Simulation summary

Crystal, Symmetry, Functional, NLO coefficient d_powder [pm/V], Maximum SHG coefficient d for parallel pump and harmonic polarizations [pm/V], Refractive index (RI), Miller's delta [pm/V]
diyttrium tricarbonate (Y2(CO3)3), "I2_13, no. 199", r2SCAN, 0.66, 0.90, 1.629, 0.146